Computed values

At the DFT-r2SCAN level, KBaSb [F-43m] shows a formation energy per atom of -1.0 eV/atom.